AgSbF6 (silver hexafluoroantimonate(V)) (Fm-3m, cubic) by r2SCAN+SOC → valence-band spin splitting Δ_v 0.00 meV, spin-splitting parameter α of the valence band 0.00 eV Å, conduction-band spin splitting Δ_c 0.00 meV, spin-splitting coefficient α_CB 0.00 eV Å
Rb2KAu3Sb2 (R-3m, rhombohedral) by r2SCAN+SOC → valence-band spin splitting Δ_v 0.00 meV, spin-splitting parameter α of the valence band 0.00 eV Å, conduction-band spin splitting Δ_c 0.00 meV, spin-splitting coefficient α_CB 0.00 eV Å
C12H8Cl4N2 (C2/c) by r2SCAN+SOC → valence-band spin splitting Δ_v 0.00 meV, spin-splitting parameter α of the valence band 0.00 eV Å, conduction-band spin splitting Δ_c 0.00 meV, spin-splitting coefficient α_CB 0.00 eV Å
BaGeSe3 (C2/m, monoclinic) by r2SCAN+SOC → valence-band spin splitting Δ_v 0.00 meV, spin-splitting parameter α of the valence band 0.00 eV Å, conduction-band spin splitting Δ_c 0.00 meV, spin-splitting coefficient α_CB 0.00 eV Å
cubic yttrium oxyfluoride (F-43m, cubic) by r2SCAN+SOC → valence-band spin splitting Δ_v 29 meV, conduction-band spin splitting Δ_c 0.00 meV
K3InBi2 (Ibam) by r2SCAN+SOC → valence-band spin splitting Δ_v 0.00 meV, spin-splitting parameter α of the valence band 0.00 eV Å, conduction-band spin splitting Δ_c 0.00 meV, spin-splitting coefficient α_CB 0.00 eV Å
C7H5Br2NS (P21/c, monoclinic) by r2SCAN+SOC → valence-band spin splitting Δ_v 0.00 meV, spin-splitting parameter α of the valence band 0.00 eV Å, conduction-band spin splitting Δ_c 0.00 meV, spin-splitting coefficient α_CB 0.00 eV Å
Ge7Si9 (Pm, monoclinic) by r2SCAN+SOC → valence-band spin splitting Δ_v 0.00 meV, conduction-band spin splitting Δ_c 1 meV
NaLi2TlI4 (I-42m, tetragonal) by r2SCAN+SOC → valence-band spin splitting Δ_v 60 meV, conduction-band spin splitting Δ_c 25 meV, spin-splitting coefficient α_CB 0.33 eV Å
Rb2NaScI6 (Fm-3m) by r2SCAN+SOC → valence-band spin splitting Δ_v 0.00 meV, spin-splitting parameter α of the valence band 0.00 eV Å, conduction-band spin splitting Δ_c 0.00 meV, spin-splitting coefficient α_CB 0.00 eV Å
YGe2NbO8 (I-4m2, tetragonal) by r2SCAN+SOC → valence-band spin splitting Δ_v 0.00 meV, conduction-band spin splitting Δ_c 0.00 meV, spin-splitting coefficient α_CB 0.06 eV Å
Rb2GeP2 (Ibam) by r2SCAN+SOC → valence-band spin splitting Δ_v 0.00 meV, spin-splitting parameter α of the valence band 0.00 eV Å, conduction-band spin splitting Δ_c 0.00 meV, spin-splitting coefficient α_CB 0.00 eV Å
Sr3V2O8 (R-3m) by r2SCAN+SOC → valence-band spin splitting Δ_v 0.00 meV, spin-splitting parameter α of the valence band 0.00 eV Å, conduction-band spin splitting Δ_c 0.00 meV, spin-splitting coefficient α_CB 0.00 eV Å
RbSr2AtO6 (R-3) by r2SCAN+SOC → valence-band spin splitting Δ_v 0.00 meV, spin-splitting parameter α of the valence band 0.00 eV Å, conduction-band spin splitting Δ_c 0.00 meV, spin-splitting coefficient α_CB 0.00 eV Å
C6H18CaN2O7 (C2/c, monoclinic) by r2SCAN+SOC → valence-band spin splitting Δ_v 0.00 meV, spin-splitting parameter α of the valence band 0.00 eV Å, conduction-band spin splitting Δ_c 0.00 meV, spin-splitting coefficient α_CB 0.00 eV Å
Sr2Sc2O5 (C2/m, monoclinic) by r2SCAN+SOC → valence-band spin splitting Δ_v 0.00 meV, spin-splitting parameter α of the valence band 0.00 eV Å, conduction-band spin splitting Δ_c 0.00 meV, spin-splitting coefficient α_CB 0.00 eV Å
Ba2Pt3O8 (R-3m, rhombohedral) by r2SCAN+SOC → valence-band spin splitting Δ_v 0.00 meV, spin-splitting parameter α of the valence band 0.00 eV Å, conduction-band spin splitting Δ_c 0.00 meV, spin-splitting coefficient α_CB 0.00 eV Å
Cs3NaZn2F8 (P-3m1) by r2SCAN+SOC → valence-band spin splitting Δ_v 0.00 meV, spin-splitting parameter α of the valence band 0.00 eV Å, conduction-band spin splitting Δ_c 0.00 meV, spin-splitting coefficient α_CB 0.00 eV Å
LiPbLaSe3 (P21/m, monoclinic) by r2SCAN+SOC → valence-band spin splitting Δ_v 0.00 meV, spin-splitting parameter α of the valence band 0.00 eV Å, conduction-band spin splitting Δ_c 0.00 meV, spin-splitting coefficient α_CB 0.00 eV Å
C7H8N2S (P21/c, monoclinic) by r2SCAN+SOC → valence-band spin splitting Δ_v 0.00 meV, spin-splitting parameter α of the valence band 0.00 eV Å, conduction-band spin splitting Δ_c 0.00 meV, spin-splitting coefficient α_CB 0.00 eV Å
LaPaGe2O8 (I-4m2, tetragonal) by r2SCAN+SOC → valence-band spin splitting Δ_v 0.00 meV, conduction-band spin splitting Δ_c 41 meV
C8H12O2 (P21/c) by r2SCAN+SOC → valence-band spin splitting Δ_v 0.00 meV, spin-splitting parameter α of the valence band 0.00 eV Å, conduction-band spin splitting Δ_c 0.00 meV, spin-splitting coefficient α_CB 0.00 eV Å
Rb2KScBr6 (C2/m, monoclinic) by r2SCAN+SOC → valence-band spin splitting Δ_v 0.00 meV, spin-splitting parameter α of the valence band 0.00 eV Å, conduction-band spin splitting Δ_c 0.00 meV, spin-splitting coefficient α_CB 0.00 eV Å
RbTlCdCl6 (P312, trigonal) by r2SCAN+SOC → valence-band spin splitting Δ_v 19 meV, spin-splitting parameter α of the valence band 0.07 eV Å, conduction-band spin splitting Δ_c 0.00 meV
Fr3H2Br (P-3m1) by r2SCAN+SOC → valence-band spin splitting Δ_v 0.00 meV, spin-splitting parameter α of the valence band 0.00 eV Å, conduction-band spin splitting Δ_c 0.00 meV, spin-splitting coefficient α_CB 0.00 eV Å
K2CdHfSe4 (P2/m, monoclinic) by r2SCAN+SOC → valence-band spin splitting Δ_v 0.00 meV, spin-splitting parameter α of the valence band 0.00 eV Å, conduction-band spin splitting Δ_c 0.00 meV, spin-splitting coefficient α_CB 0.00 eV Å
SrGeV2O8 (C2/m) by r2SCAN+SOC → valence-band spin splitting Δ_v 0.00 meV, spin-splitting parameter α of the valence band 0.00 eV Å, conduction-band spin splitting Δ_c 0.00 meV, spin-splitting coefficient α_CB 0.00 eV Å
SrAgAs (P63/mmc, hexagonal) by r2SCAN+SOC → valence-band spin splitting Δ_v 0.00 meV, spin-splitting parameter α of the valence band 0.00 eV Å, conduction-band spin splitting Δ_c 0.00 meV, spin-splitting coefficient α_CB 0.00 eV Å
Y2Ge2O7 (P43212) by r2SCAN+SOC → valence-band spin splitting Δ_v 1 meV, conduction-band spin splitting Δ_c 0.00 meV
Ca2[B3O3(OH)6](OH)·3H2O (P-1) by r2SCAN+SOC → valence-band spin splitting Δ_v 0.00 meV, spin-splitting parameter α of the valence band 0.00 eV Å, conduction-band spin splitting Δ_c 0.00 meV, spin-splitting coefficient α_CB 0.00 eV Å
SrHfSi3O9 (P-6c2, hexagonal) by r2SCAN+SOC → valence-band spin splitting Δ_v 4 meV, conduction-band spin splitting Δ_c 0.00 meV
YRhH6 (R-3m, rhombohedral) by r2SCAN+SOC → valence-band spin splitting Δ_v 0.00 meV, spin-splitting parameter α of the valence band 0.00 eV Å, conduction-band spin splitting Δ_c 0.00 meV, spin-splitting coefficient α_CB 0.00 eV Å